First-principles data

LaYPd₄Al₂ in P6̄m2, no. 187 was studied in DFT (r2SCAN), where its σ_abs/V for a small spherical nanoparticle in water at λ = 400–700 nm equals 26 μm²/μm³ and its σ_abs/V for a small spherical nanoparticle in water at λ = 700–1350 nm equals 4.9 μm²/μm³.

Sr2Ga2Ge in C2/m was studied in DFT (r2SCAN), where its σ_abs/V for a small spherical nanoparticle in water at λ = 400–700 nm equals 17 μm²/μm³ and its σ_abs/V for a small spherical nanoparticle in water at λ = 700–1350 nm equals 6.3 μm²/μm³.

Within DFT (r2SCAN), CaAu₂GaAl in P4/nmm, no. 129 is found to have a σ_abs/V for a small spherical nanoparticle in water at λ = 400–700 nm of 24 μm²/μm³ and a σ_abs/V for a small spherical nanoparticle in water at λ = 700–1350 nm of 4.8 μm²/μm³.

Ca₂Pd₃Au₃ in Pmmm, no. 47 was studied in DFT (r2SCAN), where its σ_abs/V for a small spherical nanoparticle in water at λ = 400–700 nm equals 19 μm²/μm³ and its σ_abs/V for a small spherical nanoparticle in water at λ = 700–1350 nm equals 4.7 μm²/μm³.

Within DFT (r2SCAN), Mg3RhIn3 in C2/m is found to have a σ_abs/V for a small spherical nanoparticle in water at λ = 400–700 nm of 12 μm²/μm³ and a σ_abs/V for a small spherical nanoparticle in water at λ = 700–1350 nm of 3.4 μm²/μm³.

YCu₂Zn₄ in I4/mmm, no. 139 was studied in DFT (r2SCAN), where its σ_abs/V for a small spherical nanoparticle in water at λ = 400–700 nm equals 15 μm²/μm³ and its σ_abs/V for a small spherical nanoparticle in water at λ = 700–1350 nm equals 5.4 μm²/μm³.

BaRhInSn in R3m, no. 160 was studied in DFT (r2SCAN), where its σ_abs/V for a small spherical nanoparticle in water at λ = 400–700 nm equals 25 μm²/μm³ and its σ_abs/V for a small spherical nanoparticle in water at λ = 700–1350 nm equals 9.1 μm²/μm³.

Within DFT (r2SCAN), TiTa₂C₃ in Immm, no. 71 is found to have a σ_abs/V for a small spherical nanoparticle in water at λ = 400–700 nm of 18 μm²/μm³ and a σ_abs/V for a small spherical nanoparticle in water at λ = 700–1350 nm of 8.7 μm²/μm³.

Within DFT (r2SCAN), TiNbWZn in P4mm, no. 99 is found to have a σ_abs/V for a small spherical nanoparticle in water at λ = 400–700 nm of 11 μm²/μm³ and a σ_abs/V for a small spherical nanoparticle in water at λ = 700–1350 nm of 4.0 μm²/μm³.

Ca₂YNi₄Ga₂ in C2/m, no. 12 was studied in DFT (r2SCAN), where its σ_abs/V for a small spherical nanoparticle in water at λ = 400–700 nm equals 23 μm²/μm³ and its σ_abs/V for a small spherical nanoparticle in water at λ = 700–1350 nm equals 6.4 μm²/μm³.

Within DFT (r2SCAN), ScCuSi in Pnma, no. 62 is found to have a σ_abs/V for a small spherical nanoparticle in water at λ = 400–700 nm of 15 μm²/μm³ and a σ_abs/V for a small spherical nanoparticle in water at λ = 700–1350 nm of 4.5 μm²/μm³.

Within r2SCAN+rVV10, MnTaS4 in C2/m is found to have a σ_abs/V for a small spherical nanoparticle in water at λ = 400–700 nm of 15 μm²/μm³ and a σ_abs/V for a small spherical nanoparticle in water at λ = 700–1350 nm of 6.6 μm²/μm³.

Nb₅Ge₃B in P6₃/mcm, no. 193 was studied in DFT (r2SCAN), where its σ_abs/V for a small spherical nanoparticle in water at λ = 400–700 nm equals 14 μm²/μm³ and its σ_abs/V for a small spherical nanoparticle in water at λ = 700–1350 nm equals 4.8 μm²/μm³.

Within DFT (r2SCAN), Mg₂Co₅AlB₂ in P4/mbm, no. 127 is found to have a σ_abs/V for a small spherical nanoparticle in water at λ = 400–700 nm of 19 μm²/μm³ and a σ_abs/V for a small spherical nanoparticle in water at λ = 700–1350 nm of 6.8 μm²/μm³.

Within DFT (r2SCAN), La₂Rh₃IrGa₄ in P4̄m2, no. 115 is found to have a σ_abs/V for a small spherical nanoparticle in water at λ = 400–700 nm of 19 μm²/μm³ and a σ_abs/V for a small spherical nanoparticle in water at λ = 700–1350 nm of 5.9 μm²/μm³.

Within DFT (r2SCAN), BaCaGa₂Si₂ in P6₃/mmc, no. 194 is found to have a σ_abs/V for a small spherical nanoparticle in water at λ = 400–700 nm of 11 μm²/μm³ and a σ_abs/V for a small spherical nanoparticle in water at λ = 700–1350 nm of 9.4 μm²/μm³.